At the r2SCAN level, Mg6FeGa2 (P-62m) shows a DOS at E_F of 0.39 per eV per atom.